Simulation summary

| Compound | Symmetry | Theory | States at the Fermi level [per eV per atom] |
|---|---|---|---|
| Ba2Au5Ge | Imm2 | DFT-r2SCAN | 0.34 |
| PtZrCa | P4/nmm | DFT-r2SCAN | 0.74 |